At the r2SCAN+rVV10 level, monoclinic Ag₅PO₄ (P2) shows a unit cell volume (80 atoms) of 1134 Å³.
At the PBE level, hexagonal iron(II) selenide shows a volume of the conventional unit cell (4 atoms) of 67.83 Å³.